Simulation summary

crystal, symmetry, theory, result
Nb₁₂AlSn₃, Pmmm, r²SCAN, average interband dielectric loss factor ε″ over the 800–2500 nm band 45
BaMg₂P₂O₈, P3̄, PET-MAD-S 1.6 (machine-learned potential), lowest Γ-point phonon frequency excluding acoustic modes (imaginary reported as negative) 72.21 cm-1